{"formula": "CuScHfSe4", "sg": "Imma", "case": "Hf vacancy, in the growth that favours it most", "xc": "r2SCAN with HSE06 band edges", "E_f(q = +2, E_F = E_VBM) [eV]": 2.75, "E_f(q = 0, E_F = E_VBM) [eV]": 2.84, "E_f(q = -4, E_F = E_VBM) [eV]": 4.01}